{"formula": "SiH4", "sg": "I-43m, no. 217", "xc": "PET-OMat-S+D3(BJ) (machine-learned potential)", "volume of the unit cell (Z = 2) [Å³]": 125.0}
{"formula": "Mn2CSb", "sg": "P63/mmc", "xc": "mBEEF", "volume of the unit cell (8 atoms) [Å³]": 106.2}
{"formula": "monoclinic CuO", "sg": "C2/c, no. 15", "xc": "r2SCAN", "volume of the unit cell [Å³]": 86.25, "number of formula units Z": 4}
{"formula": "Cs3Ag2 intermetallic", "sg": "C2/m, no. 12", "xc": "PBEsol", "volume of the unit cell (20 atoms) [Å³]": 1437, "volume per atom [Å³]": 71.86}
{"formula": "hexagonal ReB2", "xc": "optB88-vdW", "volume of the unit cell [Å³]": 55.38, "number of formula units Z": 2}
{"formula": "indium silver antimonide InAg3Sb", "sg": "Pmmn, no. 59", "xc": "PET-OMAD-S (machine-learned potential)", "volume of the unit cell [Å³]": 201.3, "number of formula units Z": 2}
{"formula": "copper indium oxide CuIn3O6", "sg": "Ia-3, no. 206", "xc": "r2SCAN", "volume of the unit cell [Å³]": 980.8, "number of formula units Z": 8}
{"formula": "manganese aluminum silicide Mn3Al2Si4", "sg": "C2, no. 5", "xc": "r2SCAN", "volume of the unit cell [Å³]": 214.7, "number of formula units Z": 2}
{"formula": "zirconium cobalt silicide ZrCoSi", "sg": "Pnma, no. 62", "xc": "PBEsol", "volume of the unit cell [Å³]": 172.5, "number of atoms in the cell": 12}
{"formula": "In2AlP2As", "sg": "P3m1, no. 156", "xc": "r2SCAN", "volume of the unit cell [Å³]": 148.5, "number of formula units Z": 1}
{"formula": "TaSi2C3", "sg": "P3m1, no. 156", "xc": "PBE", "volume of the unit cell (12 atoms) [Å³]": 141.5}
{"formula": "Cu2CdSiS4", "sg": "I-42m", "xc": "PBEsol", "volume of the unit cell [Å³]": 299.2, "number of atoms in the cell": 16, "volume per atom [Å³]": 18.70}
{"formula": "barium copper silver arsenide Ba2CuAgAs2", "sg": "Amm2, no. 38", "xc": "HSE06", "volume of the unit cell (24 atoms) [Å³]": 753.5, "volume per atom [Å³]": 31.40}
{"formula": "TiAu6In intermetallic", "sg": "C2/m, no. 12", "xc": "optPBE-vdW", "volume of the unit cell [Å³]": 294.9, "number of atoms in the cell": 16}
{"formula": "rock-salt TaC", "sg": "Fm-3m", "xc": "r2SCAN", "volume of the unit cell [Å³]": 89.18, "number of formula units Z": 4, "volume per atom [Å³]": 11.15}
{"formula": "diamond-cubic Ge", "sg": "Fd-3m", "xc": "r2SCAN+rVV10", "volume of the unit cell (8 atoms) [Å³]": 181.0}
{"formula": "ScGaN2", "sg": "R-3m", "xc": "PBE", "volume of the unit cell (hexagonal axes) [Å³]": 127.8, "number of formula units Z": 3, "volume per atom [Å³]": 10.65}
{"formula": "HgZnSTe", "sg": "R3m, no. 160", "xc": "MACE-MPA-0 (machine-learned potential)", "volume of the unit cell (hexagonal axes) [Å³]": 681.2, "number of atoms in the cell": 24}
{"formula": "Co2Ni5Pd2 intermetallic", "sg": "C2/m, no. 12", "xc": "r2SCAN", "volume of the unit cell (Z = 2) [Å³]": 209.7}
{"formula": "Zr6WPt intermetallic", "sg": "I4/mmm, no. 139", "xc": "PET-MAD-S 1.6 (machine-learned potential)", "volume of the unit cell [Å³]": 336.5, "number of formula units Z": 2}
{"formula": "ZrSiC2", "sg": "Pmm2, no. 25", "xc": "PBEsol", "volume of the unit cell [Å³]": 49.51, "number of atoms in the cell": 4, "volume per atom [Å³]": 12.38}
{"formula": "Hf2NiGeSi", "sg": "C2/m, no. 12", "xc": "r2SCAN", "volume of the unit cell [Å³]": 317.3, "number of atoms in the cell": 20}
{"formula": "Ca2Al3Ga5 intermetallic", "sg": "C222, no. 21", "xc": "optPBE-vdW", "volume of the unit cell [Å³]": 410.0, "number of atoms in the cell": 20}
{"formula": "sodium bismuth zirconium oxide NaBiZr2O6", "sg": "P4/mmm, no. 123", "xc": "PBE", "volume of the unit cell (Z = 1) [Å³]": 141.6, "volume per atom [Å³]": 14.16}
{"formula": "Zr3TcZn2", "sg": "P4/mmm", "xc": "r2SCAN", "volume of the unit cell [Å³]": 109.2, "number of atoms in the cell": 6}
{"formula": "AgNaZnSiTe4", "sg": "I-4, no. 82", "xc": "HSE06", "volume of the unit cell [Å³]": 507.4, "number of formula units Z": 2, "volume per atom [Å³]": 31.72}
{"formula": "Ba6BiB3S12", "sg": "P21/c", "xc": "RPBE", "remark": "it relaxed far from the starting structure", "volume of the unit cell (Z = 4) [Å³]": 2482}
{"formula": "CdGa2SnP4", "sg": "I-42m", "xc": "r2SCAN+rVV10", "volume of the unit cell [Å³]": 360.2, "number of formula units Z": 2}
{"formula": "rock-salt SiC", "sg": "Fm-3m", "xc": "rev-vdW-DF2", "volume of the unit cell [Å³]": 66.68, "number of atoms in the cell": 8}
{"formula": "Sr6AgN", "sg": "C2/m", "xc": "PBEsol", "volume of the unit cell (Z = 2) [Å³]": 611.7}
{"formula": "calcium copper phosphide CaCu2P", "sg": "I-4m2, no. 119", "xc": "TM", "volume of the unit cell (8 atoms) [Å³]": 141.9}
{"formula": "barium uranium silver sulfide Ba2UAg2S5", "sg": "C2/m, no. 12", "xc": "PBEsol", "volume of the unit cell [Å³]": 485.1, "number of formula units Z": 2, "volume per atom [Å³]": 24.25}